Calculated properties

## Co₂AlGa₂ [No. 164]
OFR2 results
unit-cell volume (5 atoms): 65.74 Å³
volume per atom: 13.15 Å³

## ZnRh₂SiS₆ [No. 137]
r2SCAN+rVV10 results
unit cell volume: 711.6 Å³
number of atoms in the cell: 40
volume per atom: 17.79 Å³

## CaTm₂O₄ [No. 62]
HSE06 hybrid DFT results
unit-cell volume (Z = 4): 371.6 Å³

## Ga4BiSb3 [P-43m]
optB88-vdW results
volume of the conventional unit cell (8 atoms): 250.4 Å³

## EuNbN₂ [No. 166]
r2SCAN meta-GGA results
unit-cell volume (hexagonal axes): 153.7 Å³
number of atoms in the cell: 12
volume per atom: 12.81 Å³

## Ti3V2WRh3Ga3 [Imm2]
HSE06 hybrid DFT results
unit cell volume (Z = 2): 349.2 Å³

## NbMnNi₂ [No. 139]
DFT (PBEsol) results
unit cell volume (Z = 2): 97.58 Å³

## MoPd₅CuAg [No. 42]
MACE-MPA-0 (machine-learned potential) results
conventional cell volume: 487.9 Å³
number of atoms in the cell: 32

## MgIn₈Ga₁₆Al₆PoO₄₈ [No. 5]
HSEsol results
cell volume V (160 atoms): 1774 Å³
volume per atom: 11.09 Å³

## hafnium zirconate [No. 7]
MACE-MPA-0 (machine-learned potential) results
volume of the unit cell (12 atoms): 138.5 Å³

## antimony(III,V) oxide [No. 141]
PET-OMAD-S (machine-learned potential) results
conventional cell volume (12 atoms): 186.2 Å³
volume per atom: 15.51 Å³

## SrThN₂ [No. 166]
r2SCAN meta-GGA results
volume of the unit cell (hexagonal axes): 219.5 Å³
number of atoms in the cell: 12

## Sc₄RuNi₂Zn [No. 166]
r2SCAN+rVV10 results
cell volume (hexagonal axes): 391.7 Å³
number of formula units Z: 3

## Au₂CuSb₄ [No. 166]
HISS results
unit cell volume (hexagonal axes, 21 atoms): 503.5 Å³

## Mg2Y3Tl [P-3m1]
WC results
unit cell volume (Z = 1): 157.7 Å³

## YAl₃O₆ [No. 15]
r2SCAN+D3(BJ)-ATM results
unit cell volume (40 atoms): 423.6 Å³
volume per atom: 10.59 Å³

## YPtP [No. 187]
PET-OMat-S (machine-learned potential) results
volume of the conventional unit cell (Z = 1): 57.52 Å³
volume per atom: 19.17 Å³

## BiCuO2 [P2/c]
DFT (PBEsol) results
unit cell volume (Z = 2): 140.7 Å³

## TiIr₂Ga [No. 139]
r2SCAN meta-GGA results
conventional cell volume (Z = 2): 114.5 Å³

## AgPtO₂ [No. 47]
r2SCAN meta-GGA results
unit-cell volume (4 atoms): 56.28 Å³
volume per atom: 14.07 Å³

## MgAgZn2 [I4/mmm]
DFT-LDA results
conventional cell volume: 119.8 Å³
number of atoms in the cell: 8

## AsSe₂ [No. 12]
PET-MAD-S 1.6+D3(BJ) (machine-learned potential) results
unit-cell volume (Z = 4): 301.6 Å³

## La3PbC [Pm-3m]
r2SCAN+rVV10 results
unit cell volume (5 atoms): 141.8 Å³

## Ti₃W₃Al₂C₄ [No. 156]
MACE-MPA-0 (machine-learned potential) results
volume of the unit cell (Z = 1): 147.8 Å³